DFT results

Q: What does r2SCAN+rVV10 give for ZrSeF2 in I-4m2?
A: The total magnetic moment per atom is 0.0 μB per atom.

Q: What does HSE06 hybrid DFT give for MnLiSb in P4/nmm (remark: not the ground state)?
A: The total magnetic moment per atom is 1.7 μB per atom.